DFT results

Sr$_{2}$Sn$_{3}$O$_{8}$ (C2/m), holes | r²SCAN with spin–orbit coupling (remark: The holes are so heavy that they may hop rather than move in bands, which the calculation assumes) | absolute Seebeck coefficient S(T = 300 K) at doping level N = 1e+18 cm⁻³ 753 μV/K | absolute Seebeck coefficient S(T = 300 K) at doping level N = 1e+19 cm⁻³ 554 μV/K | absolute Seebeck coefficient S(T = 300 K) at doping level N = 1e+20 cm⁻³ 356 μV/K | absolute Seebeck coefficient S(T = 300 K) at doping level N = 1e+21 cm⁻³ 163 μV/K
MgZnSiO$_{4}$ (Imma) | PBEsol | min. optical phonon freq. at Γ (imag. as negative) 158.6 cm-1 | ε$_{∞}$ (isotropic average) 3.565 | κ$_{l}$,avg (300 K) 14.61 W/(m K) | average lattice thermal conductivity of the isotopically pure crystal at 300 K 14.96 W/(m K) | directionally averaged long-wavelength refractive index 1.888
zirconium pentatelluride (ZrTe$_{5}$) (Cmcm), Pd$_\text{Zr}$ defect, on 1 of 6 sublattice sites | r²SCAN+rVV10 | a-axis lattice constant 3.984 Å | lattice parameter b 14.76 Å | cell parameter along the c axis 13.86 Å | mean distance between the dopant and its 8 nearest neighbours 2.986 Å | volume change per atom 0.285 %
Mg$_{5}$Rh$_{4}$Pd (P4/mmm) | r2SCAN | unscreened free-carrier plasma energy ħω_p 6.02 eV | lowest principal unscreened plasma frequency 5.11 eV | lowest plasmon energy 15.11 eV | Q$_{LSP}$ (−ε′/ε″) at 633 nm 0.54 | solar-weighted absorptance of an optically thick sample 32 % | T$_{lum}$ (film thickness 10 nm) 33 %
KNbO3 (P4mm) | r2SCAN | ordinary index of refraction n$_{o}$ (E ⊥ c) 2.324 | refractive index for polarisation parallel to the c-axis 2.103; vs experiment: KNbO3 (Amm2): refractive index = 2.17 (single crystal, at 633 nm, along c); KNbO3 (perovskite, Amm2): refractive index = 2.33 (single crystal, at 514 nm, in the basal plane, 298 K)
ZnAl$_{6}$As$_{4}$S$_{4}$ (I-4m2) | r²SCAN+rVV10 | net magnetic moment μ 0.00 μB/atom
Ba$_{2}$Ir$_{2}$As$_{2}$N (P-1) | r2SCAN | Fermi-level density of states 0.43 per eV per atom
Cr3Si-type Mo$_{3}$Sn | r2SCAN | plasma frequency ω$_{p}$ 5.33 eV | RMS Fermi velocity 5.65 ×10⁵ m/s | λ × ρ$_{0}$ 9.95 ×10⁻¹⁶ Ω m²
Sn$_{3}$Te$_{2}$S (Immm) | r²SCAN+rVV10 | Sn 5s orbital occupancy per atom 1.9 | occupied Sn 5s band centre relative to E$_{F}$ -6.55 eV | Sn 5p orbital occupancy per atom 1.9 | Te 5s orbital occupancy per atom 1.8 | occupied Te 5s band centre relative to E$_{F}$ -11.82 eV | Te 5p orbital occupancy per atom 4.3
ZrRu3C (Pm-3m), neutral C vacancy, C-rich | r2SCAN | formation enthalpy -0.23 eV
Y$_{2}$Fe$_{7}$ (R-3m) | r2SCAN | compression modulus 109 GPa
SrGe2As2 (R-3m) | r²SCAN+rVV10 | solar-weighted absorptance of an optically thick sample 52 % | T$_{lum}$ (film thickness 10 nm) 22 % | bandwidth of hyperbolic dispersion 0.00 eV | average interband ε₂ between 800 and 2500 nm 9.4